{"compound": "calcium iridate", "space_group": "R-3", "method": "DFT-r2SCAN", "quadrupole coupling size (O) [MHz]": 4.72, "highest NQR line (O) [MHz]": 1.27}